- TaLi2N2F [Pmmn]: r2SCAN + spin-orbit coupling spin-splitting energy ΔE (VB) 0.00 meV, α (VB spin splitting) 0.00 eV Å, spin-orbit-induced spin splitting in the conduction band 0.00 meV, conduction band spin splitting parameter αc 0.00 eV Å